We ran hybrid DFT (HSE06) on Tl₃Cr₂PaS₆ (C2/m) and found that its computed band gap is 0.0 eV.